| formula | space group | theory | result |
|---|---|---|---|
| monoclinic Sb4SeS3Te2 | Pm | r2SCAN+rVV10 | conventional cell volume 280.8 Å³; number of formula units Z 1; volume per atom 28.08 Å³ |
| cubic Zr6TaAlC8 | Fm-3m | r2SCAN | conventional cell volume 799.4 Å³; number of atoms in the cell 64 |
| LaIr | P4/mmm | r2SCAN+rVV10 | conventional cell volume (2 atoms) 45.22 Å³; volume per atom 22.61 Å³ |
| BaCu2Sn2 | C2/m | HSE06 | conventional cell volume 246.9 Å³; number of atoms in the cell 10 |